Simulation summary

Sr2Ca2As2O (space group Imm2) was studied in PBEsol, where its unit cell volume (14 atoms) equals 343.0 Å³.

FeGa₈Sn₇F₄₀ (space group C2, #5) was studied in r2SCAN, where its unit-cell volume (Z = 2) equals 1596 Å³.

LiMgGa₄ (space group P6̄m2, #187) was studied in r2SCAN, where its cell volume V (6 atoms) equals 106.5 Å³ and its volume per atom equals 17.75 Å³.

Be₃ZnS₂Se₂ (space group R3m, #160) was studied in r2SCAN, where its unit cell volume (hexagonal axes) equals 411.0 Å³ and its number of formula units Z equals 3.

Within PET-OMAD-S (machine-learned potential), HfTi (space group P4/mmm, #123) is found to have a unit cell volume (2 atoms) of 38.27 Å³ and a volume per atom of 19.13 Å³.

V₅RhAl₂ (space group P4̄m2, #115) was studied in r²SCAN+SOC, where its cell volume V (8 atoms) equals 108.0 Å³.

As₄SeS (space group P3m1, #156) was studied in rev-vdW-DF2, where its unit cell volume equals 257.4 Å³, its number of atoms in the cell equals 12 and its volume per atom equals 21.45 Å³.

NiMo₃Te₄ (space group P1̄, #2) was studied in r²SCAN+rVV10, where its unit cell volume equals 366.2 Å³ and its number of atoms in the cell equals 16.

Mo2TaNbAs6 (space group Cm) was studied in HSE06, where its unit-cell volume (20 atoms) equals 359.5 Å³.

MgZnTe2 (space group I-42d) was studied in r²SCAN+rVV10, where its cell volume V equals 491.2 Å³, its number of atoms in the cell equals 16 and its volume per atom equals 30.70 Å³.

RaFe₂S₄ (space group I4/m, #87) was studied in r2SCAN, where its volume of the unit cell equals 331.5 Å³, its number of formula units Z equals 2 and its volume per atom equals 23.68 Å³.

Within PET-OMat-S (machine-learned potential), Sc₃Ru₂Ga (space group P4/mmm, #123) is found to have a unit cell volume (Z = 1) of 104.6 Å³ and a volume per atom of 17.44 Å³.

Nb₇V₈AsO₃₂ (space group P1, #1) was studied in HSE06, where its cell volume (Z = 1) equals 505.4 Å³.

CuBr (space group Fm-3m) was studied in GFN1-xTB (tight binding), where its cell volume V (Z = 4) equals 159.3 Å³.

SnSSe (space group P2/m, #10) was studied in MACE-MPA-0+D3(BJ) (machine-learned potential), where its unit cell volume equals 143.0 Å³ and its number of formula units Z equals 2.

FeCoNi3 (space group Imm2) was studied in PET-OMat-S (machine-learned potential), where its volume of the unit cell (Z = 2) equals 109.7 Å³ and its volume per atom equals 10.97 Å³.

Within r²SCANh, In2AsS (space group P4/mmm) is found to have a cell volume (Z = 1) of 88.84 Å³ and a volume per atom of 22.21 Å³.

Within r2SCAN, bcc Li is found to have a volume of the conventional unit cell (2 atoms) of 42.04 Å³ and a volume per atom of 21.02 Å³.

Sn₂SiGeO₈ (space group Pmmm, #47) was studied in SevenNet-0 (machine-learned potential), where its volume of the conventional unit cell equals 129.8 Å³, its number of atoms in the cell equals 12 and its volume per atom equals 10.82 Å³.

Within PBEsol, AgN₂Cl₂ (space group Pnma, #62) is found to have a conventional cell volume of 539.6 Å³ and a number of atoms in the cell of 20.

ScGaAl2N4 (space group P-42m) was studied in PBEsol, where its unit-cell volume equals 92.86 Å³ and its number of atoms in the cell equals 8.

HfTiRuN₃ (space group I4mm, #107) was studied in r2SCAN, where its cell volume (Z = 2) equals 125.8 Å³.

LaYV₂O₈ (space group I4̄m2, #119) was studied in r²SCAN-L, where its volume of the conventional unit cell equals 342.4 Å³ and its number of formula units Z equals 2.

Within PBEsol, ZrMo₃CN (space group Imm2, #44) is found to have a unit cell volume of 152.4 Å³ and a number of atoms in the cell of 12.